Simulation summary

[r2SCAN] Ba4GaTaO8 (space group Cmmm), at T = 300 K: ω at 50% κph accumulation (100 nm grains) = 70 cm^-1, ω at 90% κph accumulation (100 nm grains) = 317 cm^-1
[r2SCAN+U] monoclinic Mo8O23 (space group P2/c): elastic constant C44 = 38.7 GPa, elastic constant C55 = 65.0 GPa, elastic constant C66 = 45.5 GPa, elastic constant C15 = 4.8 GPa, elastic constant C25 = 1.6 GPa, elastic constant C35 = 0.4 GPa
[r2SCAN+rVV10] amorphous Si2Te5S3 (remark: a learned potential made the glass): static dielectric constant (electronic + ionic) = 14.8
[HSE06] Ti4PtCu (space group P4/mmm): lowest ω_opt(Γ) (< 0 if imaginary) = 101.5 cm^-1